DFT results

V8Ga4CN3 (space group P-3m1) by DFT (r2SCAN) → calculated band gap 0.00 eV
Al4SnSb2Se (space group I-42m) by hybrid DFT (HSE06) → calculated band gap 1.50 eV
monoclinic CoAgKCl₆ (space group C2) by hybrid DFT (HSE06) → calculated band gap 1.36 eV
orthorhombic AlK₃P₂ (space group Ibam) by hybrid DFT (HSE06) → calculated band gap 1.58 eV